When Zn3Rh9Y3Si2 in P-62m, No. 189 is calculated with r2SCAN, the product of resistivity and electron mean free path along the least favourable axis is 27.3 ×10⁻¹⁶ Ω m².